Task: estimate the DFT (PBEsol) result for CoMn (space group P-3m1).
Answer: unit-cell volume (Z = 2) 40.26 Å³ and volume per atom 10.07 Å³

Q: What does r2SCAN meta-GGA give for Ti2ZnAl3 (space group Cmmm)?
A: The unit-cell volume (12 atoms) is 185.5 Å³ and the volume per atom is 15.46 Å³.

Q: What does PET-MAD-S 1.6 (machine-learned potential) give for AgBiF4 (space group Cmmm)?
A: The unit-cell volume (Z = 2) is 217.7 Å³.

Task: estimate the BEEF-vdW result for As6BaCa3Sr2 (space group R32).
Answer: unit-cell volume (hexagonal axes) 1101 Å³, number of formula units Z 3 and volume per atom 30.59 Å³